At the HSE06 + SOC level, hole carriers in Zr$_2$TiSe$_6$ (space group C2/m) shows a 900 K Seebeck coefficient when doped to 1e+18 carriers per cubic centimeter of 107 μV/K, a 900 K Seebeck coefficient when doped to 1e+19 carriers per cubic centimeter of 237 μV/K, a 900 K Seebeck coefficient when doped to 1e+20 carriers per cubic centimeter of 218 μV/K and a 900 K Seebeck coefficient when doped to 1e+21 carriers per cubic centimeter of 81 μV/K.